Computed values

jeppeite (potassium hexatitanate) by r²SCAN+rVV10 => shear modulus G 61 GPa, Young's modulus of elasticity 158 GPa; vs observed: Young's modulus 274.4 GPa (single crystal, whiskers)
CaAlAcO₄ (I4mm, no. 107) by HSE06 => calculated bandgap 4.48 eV
Rb₃AgBr₄ (Pm3̄m, no. 221) by LDA => conduction-band effective mass 0.29 m₀
Rb₂VO₃ (P2₁/m, no. 11) by r²SCAN+U => crystal density 4.21 g cm⁻³, ΔE vs. competing phases 92 meV per atom